PtBiSn6 in R-3 by PBEsol => unit cell volume (hexagonal axes) 638.4 Å³, number of formula units Z 3, volume per atom 26.60 Å³
HfNi4Au in F-43m by PBEsol => unit cell volume (24 atoms) 303.9 Å³, volume per atom 12.66 Å³
Sr2MnFeO6 in Fm-3m by r2SCAN => unit cell volume (Z = 4) 446.8 Å³
AlCrO4F in Pnnm by r2SCAN+rVV10 => unit cell volume 399.8 Å³, number of formula units Z 4
Y2ScGaN4 in Pmm2 by PBEsol => unit cell volume 99.30 Å³, number of formula units Z 1
NaSbTe2 in R-3m by PET-OMat-S (machine-learned potential) => unit cell volume (hexagonal axes) 389.0 Å³, number of formula units Z 3
MoSe in Pmm2 by r2SCAN+rVV10 => unit cell volume (Z = 40) 1565 Å³
Au2Ga in P6_3/mmc by r2SCAN => unit cell volume (Z = 2) 114.0 Å³, volume per atom 19.00 Å³
TiCu2Pd in P4/mmm by PBEsol => unit cell volume (Z = 1) 53.54 Å³
C6F15P in R-3 by MACE-MPA-0+D3(BJ) (machine-learned potential) => unit cell volume (hexagonal axes) 1823 Å³, number of atoms in the cell 132
SrB4O6F2 in P-1 by r2SCAN => unit cell volume (Z = 2) 318.0 Å³, volume per atom 12.23 Å³
La2ZnNiSb2 in P-6m2 by PBEsol => unit cell volume 144.0 Å³, number of atoms in the cell 6